DFT results

C12H10BiCl3N2 (P-1) by r2SCAN+rVV10 => m_e* (4° from [100]) 1.9 m0, electron m* at 7° relative to [1−1−1] 5.3 m0, electron m* at 11° relative to [01−1] 7.7 m0
Cs2Te (Pnma) by r2SCAN+rVV10 => m_e* along c 0.29 m0, electron effective mass along b 0.29 m0, electron m* (∥ a) 0.39 m0
Fe(TeO3)F (P21/c) by r2SCAN+U => electron m* (∥ a) 5.3 m0, electron effective mass along b 37 m0
Ba6Pd5O15 (C2) by r2SCAN => electron m* at 12° relative to [10−1] 2.5 m0, electron effective mass along b 5.0 m0, electron m* at 9° relative to [101] 8.1 m0